compound & symmetry & method & remark & magnetic moment [μB per formula unit] \\
\hline
cubic SrCO3 (strontium carbonate) & #198 & r2SCAN & - & 0.00 \\
rhombohedral SrHgS2 & #166 & HSEsol & - & 0.00 \\
orthorhombic MgBO2F & #36 & r2SCAN & - & 0.00 \\
rhombohedral LiNO3 (lithium nitrate) & #167 & r2SCAN & - & 0.00 \\
monoclinic Hf2Ti2N3 & #12 & PBEsol & - & 0.00 \\
SnVPt2Se8 & P2/m & rVV10 & another spin order may be lower & 1.29 \\
ScI2 & P-3m1 & PBEsol & - & 0.00 \\
Hg5In2Te8 & I-4m2 & r2SCAN+rVV10 & - & 0.00 \\
orthorhombic Ag2ZnRuO4 & #51 & r2SCAN & - & 0.00 \\
hexagonal Bi3OTe3 & #176 & r2SCAN+rVV10 & - & 0.00 \\
Cr2Te3 & R-3 & r2SCAN & - & 0.11 \\
baddeleyite-type lutetium oxide fluoride & - & r2SCAN+D4 & - & 0.00 \\
orthorhombic Ni2SbTe2 & #38 & r2SCAN & - & 0.00 \\
monoclinic BiFe3O6 & #6 & r2SCAN+U+rVV10 & - & 0.00 \\
orthorhombic FeRuIr2 & #47 & r2SCAN & - & 0.00 \\
tetragonal Mn6GaGe & #123 & TM & - & 3.06 \\
trigonal RaPb2 & #164 & r2SCAN & - & 0.00 \\
cubic Cr3Si (trichromium silicide) & #223 & RPBE & - & 0.00 \\
hexagonal SmRhSn & #189 & r2SCAN & 4f moments left out & 0.00 \\
orthorhombic TiVO4 & #44 & r2SCAN & - & 1.00 \\
rhombohedral Fe8Al3 & #166 & PBEsol & - & 15.86 \\
orthorhombic NaLa(CO3)2 & #26 & HSE06 & - & 0.00 \\
orthorhombic CdSnAs2 (cadmium tin diarsenide) & #55 & r2SCAN+rVV10 & - & 0.00 \\
rhombohedral Ge9Si & #160 & r2SCAN & - & 0.00 \\
thio-LISICON Li4GeS4 & - & r2SCANh & - & 0.00 \\
Sc8PtAg2 & C2/m & r2SCAN & - & 0.00 \\
monoclinic KTlPb2S3 & #6 & r2SCAN+rVV10 & - & 0.00 \\
tetragonal Mn2CoPd & #123 & PBEsol & - & 8.87 \\
orthorhombic UFeSe3 & #63 & HSE06 & other calculations of this phase find no net moment & 2.00 \\
Ag8Ru8O27 & Pm & r2SCAN & - & 1.14 \\
Mn(SeO3)2 & P21/c & r2SCAN+U & - & 3.00 \\
Na2RuCl6 & R-3 & rVV10 & another spin order may be lower & 2.00 \\